Calculated properties

r²SCAN+rVV10 run on RuAl (110) in contact with rhombohedral perovskite-type LaAlO3 (11−20) (remark: this method failed a lab check: a work of adhesion's change between two substrates) finished: separation work = 1.65 J m⁻², min(W_sep, 2γ_metal) = 1.65 J m⁻², Young's contact angle = 113 deg
r2SCAN run on Pt2InGa3 [No. 26] finished: unscreened Drude plasma frequency ħω_p = 5.59 eV, lowest of the three principal unscreened plasma energies = 4.56 eV, energy of the lowest-lying plasmon = 14.87 eV, Q_LSP (−ε′/ε″) at 633 nm = 0.47, solar-weighted absorptance of an optically thick sample = 32 %, visible light transmittance of a 10 nm film = 26 %
HSE06 run on RbCu2VS4 [No. 40], Cu antisite on the Rb site (Cu_Rb) finished: transition level ε(0/−) measured from the VBM = 1.50 eV, transition level ε(0/−) measured down from the CBM = 0.65 eV
HSE06 + spin-orbit coupling run on Cu2InAlTe4 [No. 82] finished: intrinsic carrier density at 900 K = 1.1e+16 cm^-3
r2SCAN run on amorphous 51.7ZrO2–12.4Y2O3–23.6HfO2–12.4SiO2 (mol%) (remark: a learned potential made the glass) finished: zero-frequency dielectric constant = 18.889
r²SCAN+rVV10 run on SiP [No. 12] finished: B0 = 35 GPa
r2SCAN run on SmH2 [Fm-3m] finished: 5d-projected electron count per Sm site in the occupied bands = 2.1, mean energy of the filled samarium 5d states measured from the Fermi level = -2.96 eV, 1s-projected electron count per H site in the occupied bands = 1.2, mean energy of the filled hydrogen 1s states measured from the Fermi level = -4.67 eV
r2SCAN run on MgHfGe3O9 [No. 2] finished: formation energy from the elements = -2.34 eV atom⁻¹